DFT results

Q: What does r2SCAN+U give for Rb2NiPd2O6 [C2/m]?
A: The energy above the ground-state hull is 0.0 meV per atom and the density is 5.69 g cm⁻³.

Task: estimate the r²SCAN result for HfZr2Ni4Bi2Sb2 [I-42m].
Answer: electron eff. mass (ab plane) 1.3 m_e and electron effective mass along the c axis 0.46 m_e

Q: What does r²SCAN give for CaZn12 [I4/mmm]?
A: The bulk elastic modulus is 82 GPa.

Task: estimate the r2SCAN+rVV10 result for a self-trapped hole (STH) in La2CuGaSe5 [Cmc21] (remark: no self-trapped carrier was found).
Answer: stabilisation energy of the self-trapped state 0.00 eV

Task: estimate the r²SCAN result for Ti5Sn3 [P63/mcm] (at a temperature of 600 K) (remark: metallic, and in good metals electrons carry most of the heat; the lattice part leaves out scattering by electrons, so may be too high).
Answer: lattice thermal conductivity 3.0 W/m-K, lattice thermal conductivity κ_pure of isotopically pure material 3.0 W/m-K, lattice thermal conductivity κ_L for 100 nm grains 2.5 W/m-K, lattice thermal diffusivity 1.4 mm²/s, isochoric heat capacity per unit volume 2.14 MJ/(m³ K) and C_v-weighted anharmonic phonon linewidth as % of frequency 1.7

Q: What does r2SCAN+rVV10 give for coronene (C24H12)?
A: The average QTAIM atomic volume of C is 10.4 Å^3 and the average QTAIM atomic volume of H is 7.1 Å^3.

Task: estimate the r²SCAN result for Ca2AlSn [P21/m].
Answer: ε_2^inter(0.5 eV) 3.9, ε_2^inter(0.75 eV) 5.1, ε_2^inter(1 eV) 9.5, ε_2^inter(1.25 eV) 13, ε_2^inter(1.5 eV) 17 and ε_2^inter(2 eV) 16

Q: What does r²SCAN give for Ca4Pd4Si3 [C2/c]?
A: The bulk elastic modulus is 79 GPa.

Q: What does r²SCAN give for Sr6GeO8 [Fm-3m]?
A: The conduction-band density-of-states effective mass is 0.40 m_e, the CB effective density of states at 300 K is 6.4e+18 per cm³, the spacing of the two lowest CBs is 2.08 eV, the hole effective mass is 1.5 m_e, the hole density-of-states effective mass is 7.8 m_e and the effective valence band density of states (300 K) is 5.5e+20 per cm³.

Task: estimate the r2SCAN+rVV10 result for Ge2SiAs3 [C2/m] (remark: without LO-TO splitting).
Answer: highest-frequency Γ mode without LO–TO splitting 427 cm⁻¹

Task: estimate the r2SCAN+rVV10 result for Tl3Sc2UTe6 [C2/m].
Answer: conduction-band density-of-states effective mass 2.9 m_e, CB effective density of states at 300 K 1.3e+20 per cm³, energy separation to the next conduction band of the same spin 0.02 eV, hole effective mass 6.9 m_e, hole density-of-states effective mass 6.6 m_e and effective valence band density of states (300 K) 4.2e+20 per cm³

Task: estimate the r2SCAN+rVV10 result for RbBaTaSe4 [P21/m].
Answer: V/N 33.7 Å^3/atom

Task: estimate the r²SCAN result for CeFeSi [P4/nmm].
Answer: bulk elastic modulus 58 GPa

Q: What does HSE06+D3 give for GeH3Cl (germyl chloride) [Cmc21]?
A: The calculated direct band gap is 6.283 eV.

Q: What does r²SCAN give for Zr3WIn2C2 [P3m1]?
A: The mean density of states in a window of roughly ±0.2 eV centred on E_F is 0.330 states/eV per atom.

Q: What does r²SCAN give for TaCo6Ag5 [Cmmm] (remark: doubtful)?
A: The mean density of states in a window of roughly ±0.4 eV centred on E_F is 0.659 states/eV per atom.

Q: What does the RPA on the volume (on r2SCAN's orbitals) give for U2OsGa3 [P63/mmc]?
A: The equilibrium volume V_0 within the random phase approximation (RPA) is 17.60 Å^3/atom.

Q: What does PBEsol+SOC give for MnGe3SSe3 [Cm] (remark: not the ground state)?
A: The largest on-site spin moment is 4.150 Bohr magnetons and the maximum absolute site-resolved orbital moment m_orb is 0.011 Bohr magnetons.

Q: What does HSE06 give for the (110) surface of Y2IrNi [Fm-3m] (11.9 Å film)?
A: The work function Φ is 3.33 eV.

Q: What does r2SCAN+rVV10 give for CsNpGe2Br8 [R-3]?
A: The saturation magnetisation μ_0M_s is 0.11 T.

Task: estimate the HSEsol result for Rb2AgTaS4 [Fddd].
Answer: calculated minimum direct band gap 3.50 eV, calculated E_g (with SOC) 3.46 eV, density 4.17 g cm⁻³ and decomposition energy (negative if stable) -7 meV per atom

Q: What does r²SCAN give for Hf2FeRu [P4/mmm]?
A: The electron occupation of the 5d subshell per hafnium atom is 3.0, the occupied Hf 5d band centre relative to E_F is -2.61 eV, the electron occupation of the 3d subshell per iron atom is 6.9, the occupied Fe 3d band centre relative to E_F is -1.53 eV, the electron occupation of the 4d subshell per ruthenium atom is 7.4 and the occupied Ru 4d band centre relative to E_F is -2.84 eV.

Task: estimate the r2SCAN shifted to the HSE06 gap result for PrErS3 [P21/m] (remark: 4f levels left out).
Answer: calculated energy difference ΔE (absorption onset minus band gap) 0.87 eV, photon energy hν at the 10 per micron onset of direct absorption 3.42 eV, α at 589 nm (direct transitions only) 0.54 per μm and ideal solar cell efficiency η (thickness L = 0.5 μm, direct absorption) 11.9 %

Task: estimate the r²SCAN result for Y4Ga2O (100) [I4/mmm] (d_slab = 6.7 Å).
Answer: mean density of states in a window of roughly ±0.2 eV centred on E_F 0.934 states/eV per atom